crystal & space group & functional & result \\
\hline
Mo$_3$GaO$_6$ & #12 & r²SCAN & volume of the conventional unit cell 473.6 Å³; number of formula units Z 4 \\
Pd$_2$YMg$_2$ & #139 & HSE & unit cell volume (Z = 2) 202.8 Å³ \\
PdPt$_4$La & #216 & HSE & volume of the conventional unit cell (Z = 4) 434.5 Å³ \\
GaAu$_2$ & #139 & rev-vdW-DF2 & cell volume V 104.0 Å³; number of formula units Z 2; volume per atom 17.34 Å³ \\
ZrSi$_3$C$_2$Ge$_2$ & #156 & GGA-PBEsol & unit cell volume 118.0 Å³; number of formula units Z 1 \\
silica (SiO$_2$) & #182 & r2SCAN+D4 & unit cell volume 186.1 Å³; number of formula units Z 4 \\
silver(II) sulfate (AgSO$_4$) & #2 & MACE-MPA-0 (machine-learned potential) & unit cell volume (12 atoms) 180.3 Å³ \\
Sc$_2$InYTe$_2$ & #99 & GGA-PBEsol & unit-cell volume (Z = 1) 152.8 Å³ \\